Calculated properties

[r2SCAN meta-GGA] silver tetrathioarsenate (Ag3AsS4) (I-42m): unit cell volume (Z = 2) = 363.8 Å³
[r2SCAN+rVV10] AsScTe (Pnma): unit cell volume (12 atoms) = 266.4 Å³
[r2SCAN meta-GGA] S6V5 (C2/m): unit cell volume = 362.6 Å³, number of atoms in the cell = 22
[r2SCAN meta-GGA] Fe3Ir5 (P2/m): unit cell volume = 108.2 Å³, number of atoms in the cell = 8
[r2SCAN meta-GGA] In2Mg2Pd (I4/mmm): unit cell volume = 206.3 Å³, number of atoms in the cell = 10
[HSE06 hybrid DFT] HgLuPb (P63/mmc) (remark: doubtful: the cell's symmetry or starting geometry may have kept it from a lower structure): unit cell volume = 154.1 Å³, number of atoms in the cell = 6
[r2SCAN+rVV10] Dy3SbO3 (C2/m): unit cell volume = 511.3 Å³, number of formula units Z = 4, volume per atom = 18.26 Å³
[PET-OMat-S (machine-learned potential)] Mg3SSe2 (Immm): unit cell volume = 238.4 Å³, number of formula units Z = 2
[DFT (PBEsol)] Cl5Cr2F2ITl4 (C2/m): unit cell volume = 696.4 Å³, number of atoms in the cell = 28
[MACE-MPA-0 (machine-learned potential)] LiCa2ReO6 (Fm-3m): unit cell volume = 465.9 Å³, number of formula units Z = 4
[PET-OMat-S (machine-learned potential)] Ge2Mg2S3Se (R-3m): unit cell volume (hexagonal axes) = 474.3 Å³, number of formula units Z = 3, volume per atom = 19.76 Å³
[DFT-LDA] HgTe2Tl2 (P21/m): unit cell volume = 307.5 Å³, number of atoms in the cell = 10, volume per atom = 30.75 Å³
[r2SCAN+rVV10] CaN7OY6Zr (P4/mmm): unit cell volume (16 atoms) = 225.3 Å³, volume per atom = 14.08 Å³
[DFT (PBEsol)] ordered FeSi0.25Ge0.75 (R3): unit cell volume (hexagonal axes, 24 atoms) = 283.3 Å³, volume per atom = 11.80 Å³
[HSEsol] HfO4Sn (Pm): unit cell volume (Z = 1) = 67.80 Å³, volume per atom = 11.30 Å³
[DFT (PBEsol)] Hg3S2Sn3Te4 (P4mm): unit cell volume (12 atoms) = 323.5 Å³
[r2SCAN meta-GGA] F6GaLiTl2 (Fm-3m): unit cell volume (Z = 4) = 549.5 Å³, volume per atom = 13.74 Å³
[DFT (PBE)] HfMoN2 (P-3m1): unit cell volume (Z = 1) = 44.11 Å³, volume per atom = 11.03 Å³
[r2SCAN+rVV10] Br4F2In2Np (C2/m): unit cell volume (Z = 2) = 508.3 Å³
[r2SCAN meta-GGA] AlO (Imm2): unit cell volume (Z = 4) = 116.4 Å³
[HSE06 hybrid DFT] ordered Cd0.6Zn0.4Se0.2Te0.8 (Imm2): unit cell volume (20 atoms) = 628.1 Å³
[DFT (PBEsol)] Au2Pd (I4/mmm): unit cell volume = 96.77 Å³, number of formula units Z = 2
[CHGNet 0.3.0 (machine-learned potential)] HfO6Sr2Zr (I4/m): unit cell volume = 282.9 Å³, number of formula units Z = 2, volume per atom = 14.14 Å³
[rev-vdW-DF2] titanium monoaluminide (TiAl) (P-3m1): unit cell volume (4 atoms) = 66.67 Å³